DFT results

rhombohedral Mg2Cu9In (space group R-3m) | DFT (r2SCAN) | formation energy relative to the convex hull: 61 meV/atom | E_coh per atom: 3.44 eV per atom | total density of states (TDOS) at EF: 0.36 per eV per atom | bare electronic specific heat coefficient γ: 10.1 mJ/(mol K²) | theoretical density: 7.34 g/cc
Ba3SeS2 (space group P-3m1) | r²SCAN+rVV10 | S_vib(50 K): 36.0 J/(mol K) | S_vib(100 K): 100.2 J/(mol K) | S_vib(200 K): 189.6 J/(mol K) | S_vib(298 K): 246.6 J/(mol K) | S_vib(600 K): 349.2 J/(mol K) | S_vib(1000 K): 425.4 J/(mol K)
HfSi2O6 (space group C2/c) | DFT (r2SCAN) | S_vib(50 K): 9.0 J/(mol K) | S_vib(100 K): 32.4 J/(mol K) | S_vib(200 K): 88.2 J/(mol K) | S_vib(298 K): 138.6 J/(mol K) | S_vib(600 K): 258.3 J/(mol K) | S_vib(1000 K): 361.8 J/(mol K)
tetragonal Sc2Pt9Ga (space group P4/mmm) | DFT (r2SCAN) | formation energy relative to the convex hull: 2 meV/atom | E_coh per atom: 6.07 eV per atom | total density of states (TDOS) at EF: 0.67 per eV per atom | bare electronic specific heat coefficient γ: 19.1 mJ/(mol K²) | theoretical density: 17.13 g/cc | E_form (SOC): -0.872 eV per atom
Hf4CoRu3 (space group Pmmm) | DFT (r2SCAN) | formation energy relative to the convex hull: 22 meV/atom | E_coh per atom: 6.86 eV per atom | total density of states (TDOS) at EF: 0.36 per eV per atom | bare electronic specific heat coefficient γ: 6.80 mJ/(mol K²) | theoretical density: 13.41 g/cc | E_form (SOC): -0.739 eV per atom
La2InGe2 (space group P4/mbm) | DFT (r2SCAN) | formation energy relative to the convex hull: 0.0 meV/atom | E_coh per atom: 4.47 eV per atom | total density of states (TDOS) at EF: 0.47 per eV per atom | bare electronic specific heat coefficient γ: 5.55 mJ/(mol K²) | theoretical density: 6.73 g/cc
monoclinic Ag2BiSnTe4 (space group P2/m) | r²SCAN+rVV10 | formation energy relative to the convex hull: 13 meV/atom | E_coh per atom: 2.99 eV per atom | total density of states (TDOS) at EF: 0.20 per eV per atom | bare electronic specific heat coefficient γ: 3.68 mJ/(mol K²) | theoretical density: 7.78 g/cc | E_form (SOC): -0.164 eV per atom
monoclinic ordered Na0.25Li1.75BeF4 (space group P2/m), element: Li | a learned potential, harmonic, on a structure that the potential relaxed and DFT didn't | edge ratio ν_high/ν_low of the lowest-lying vibrational band gap predicted by an ML potential (1 for a gapless spectrum): 1.14 | vibrational zero-point energy calculated with a machine learning force field: 70.8 meV/atom | harmonic lattice entropy at 298 K from ML force field phonons: 128.8 J/(mol K) | average vibrational frequency of Li from a machine-learning potential: 355 1/cm | rms displacement of Li along one axis at 298 K from a machine-learned potential: 0.139 angstrom
orthorhombic Ba(OH)2·3H2O (space group Pnma) | r²SCAN+rVV10 | molar heat capacity at constant volume at 50 K: 34 J/(mol K) | molar heat capacity at constant volume at 100 K: 81 J/(mol K) | molar heat capacity at constant volume at 200 K: 133 J/(mol K) | molar heat capacity at constant volume at 298 K: 168 J/(mol K) | molar heat capacity at constant volume at 600 K: 231 J/(mol K) | molar heat capacity at constant volume at 1000 K: 274 J/(mol K)
tetragonal CaRu2BSi2 (space group P4/mmm) | PBEsol+DMFT | linear specific heat coefficient γ: 5.424 mJ/(mol K²)
tetragonal Hf2FeZn (space group P4/mmm) | DFT (r2SCAN) | formation energy relative to the convex hull: 69 meV/atom | E_coh per atom: 4.88 eV per atom | total density of states (TDOS) at EF: 0.50 per eV per atom | bare electronic specific heat coefficient γ: 4.72 mJ/(mol K²) | theoretical density: 11.76 g/cc | E_form (SOC): -0.171 eV per atom
rhombohedral CuMn3Sn2S8 (space group R3m) | DFT (r2SCAN) | S_vib(50 K): 42 J/(mol K) | S_vib(100 K): 139 J/(mol K) | S_vib(200 K): 314 J/(mol K) | S_vib(298 K): 437 J/(mol K) | S_vib(600 K): 671 J/(mol K) | S_vib(1000 K): 847 J/(mol K)
monoclinic Nb2Mn4Ga3C3 (space group C2/c) | DFT (r2SCAN) | formation energy relative to the convex hull: 52 meV/atom | E_coh per atom: 5.06 eV per atom | total density of states (TDOS) at EF: 0.35 per eV per atom | bare electronic specific heat coefficient γ: 9.8 mJ/(mol K²) | theoretical density: 7.27 g/cc
monoclinic Gd2TiO5 (space group P21/c) | DFT (r2SCAN) | S_vib(50 K): 13.6 J/(mol K) | S_vib(100 K): 47.2 J/(mol K) | S_vib(200 K): 116.8 J/(mol K) | S_vib(298 K): 173.6 J/(mol K) | S_vib(600 K): 295.2 J/(mol K) | S_vib(1000 K): 392.8 J/(mol K)
hexagonal Nb6CuP2 (space group P-62m) | PBEsol+DMFT | linear specific heat coefficient γ: 21.258 mJ/(mol K²)
MgZnAlO2(BO3) (space group Pbam) | r²SCAN, quasi-harmonic to first order, at constant pressure, with the electrons' part, if any | CP (r²SCAN, T = 300 K): 150.3 J/(mol K)
InGa3N4 (space group P3m1) | DFT (r2SCAN) | S_vib(50 K): 8.0 J/(mol K) | S_vib(100 K): 34.4 J/(mol K) | S_vib(200 K): 92.0 J/(mol K) | S_vib(298 K): 143.2 J/(mol K) | S_vib(600 K): 260.0 J/(mol K) | S_vib(1000 K): 356.0 J/(mol K)
trigonal RuRh3Co2 (space group P3m1) | PBEsol+DMFT | linear specific heat coefficient γ: 48.654 mJ/(mol K²)
orthorhombic Sr3CuFe2O8 (space group Pmm2) | r²SCAN+U | S_vib(50 K): 20 J/(mol K) | S_vib(100 K): 81 J/(mol K) | S_vib(200 K): 216 J/(mol K) | S_vib(298 K): 325 J/(mol K) | S_vib(600 K): 546 J/(mol K) | S_vib(1000 K): 720 J/(mol K)
hexagonal LaNi2Ga (space group P63/mmc) | PBEsol+DMFT | linear specific heat coefficient γ: 9.816 mJ/(mol K²)
In4PAs3 (space group P-4m2) | DFT-PBEsol | lowest optical-branch frequency at the BZ center (negative for an imaginary mode): 47.90 1/cm | mean linear thermal expansivity at room temperature: 5.097 10⁻⁶/K | Gruneisen gamma at room temperature: 0.623 | Cp(300 K): 188.72 J/(mol K) | S_298.15: 299.44 J/(mol K)
tetragonal LaPdZnGe2 (space group I-4m2) | DFT (r2SCAN) | formation energy relative to the convex hull: 0.0 meV/atom | E_coh per atom: 4.22 eV per atom | total density of states (TDOS) at EF: 0.24 per eV per atom | bare electronic specific heat coefficient γ: 2.80 mJ/(mol K²) | theoretical density: 7.83 g/cc
monoclinic calcium metavanadate (CaV2O6) (space group C2/c) | DFT (r2SCAN) | molar heat capacity at constant volume at 50 K: 32.4 J/(mol K) | molar heat capacity at constant volume at 100 K: 76.5 J/(mol K) | molar heat capacity at constant volume at 200 K: 133.2 J/(mol K) | molar heat capacity at constant volume at 298 K: 163.8 J/(mol K) | molar heat capacity at constant volume at 600 K: 202.5 J/(mol K) | molar heat capacity at constant volume at 1000 K: 216.0 J/(mol K) [measured: CaV2O6 (C2/m): heat capacity = 170.75 J/(mol K) (298 K)]
orthorhombic TiFe (space group Cmmm), fixed MnFe cell | PBEsol+DMFT | linear specific heat coefficient γ: 10.068 mJ/(mol K²) [measured: unstrained TiFe (CsCl type, Pm-3m): Sommerfeld coefficient = 0.18 mJ/(mol K²) (annealed)]
Al2Ni3As (space group R-3m), on the lattice of Mg2Ni3As | PBEsol+DMFT | linear specific heat coefficient γ: 7.266 mJ/(mol K²)
cubic NbCoNiAl (space group F-43m), under 6 GPa | PBEsol+DMFT | linear specific heat coefficient γ: 17.312 mJ/(mol K²)
tetragonal La3MgZn2 (space group P4/mmm) | DFT (r2SCAN) | formation energy relative to the convex hull: 1 meV/atom | E_coh per atom: 3.00 eV per atom | total density of states (TDOS) at EF: 0.95 per eV per atom | bare electronic specific heat coefficient γ: 13.44 mJ/(mol K²) | theoretical density: 5.64 g/cc
amorphous Co50Nb20Ni15Si15 | DFT (r2SCAN) (remark: a learned potential made the glass; some cells are partly ordered) | vibrational entropy (300 K): 3.49 k_B per atom | zero-point vibrational energy (ZPVE): 38.8 meV/atom
Sc4Mg5Pd2 (space group P2/m) | DFT (r2SCAN) | formation energy relative to the convex hull: 51 meV/atom | E_coh per atom: 3.31 eV per atom | total density of states (TDOS) at EF: 0.70 per eV per atom | bare electronic specific heat coefficient γ: 18.1 mJ/(mol K²) | theoretical density: 3.51 g/cc
Ni2MnPtO8 (space group P2/m) | r²SCAN+U | S_vib(50 K): 7 J/(mol K) | S_vib(100 K): 36 J/(mol K) | S_vib(200 K): 118 J/(mol K) | S_vib(298 K): 196 J/(mol K) | S_vib(600 K): 372 J/(mol K) | S_vib(1000 K): 517 J/(mol K)
cubic V3Mo5 (space group Im-3m) | DFT (r2SCAN) | formation energy relative to the convex hull: 15 meV/atom | E_coh per atom: 5.39 eV per atom | total density of states (TDOS) at EF: 0.51 per eV per atom | bare electronic specific heat coefficient γ: 9.68 mJ/(mol K²) | theoretical density: 8.97 g/cc
Ba3Pd2Sn7 (space group Cmmm) | DFT (r2SCAN) | formation energy relative to the convex hull: 88 meV/atom | E_coh per atom: 3.71 eV per atom | total density of states (TDOS) at EF: 0.55 per eV per atom | bare electronic specific heat coefficient γ: 15.5 mJ/(mol K²) | theoretical density: 6.97 g/cc | E_form (SOC): -0.616 eV per atom